## UCl3·6H2O (P2/c)
r2SCAN+rVV10 results
mean Bader atomic volume of uranium: 19.3 Å³
mean Bader atomic volume of oxygen: 17.8 Å³
mean Bader atomic volume of hydrogen: 2.1 Å³
mean Bader atomic volume of chlorine: 33.0 Å³

## Co5 Fe2 Ir1 (I4/mmm)
r2SCAN results
mean Bader atomic volume of iron: 10.6 Å³
mean Bader atomic volume of cobalt: 10.9 Å³
mean Bader atomic volume of iridium: 17.5 Å³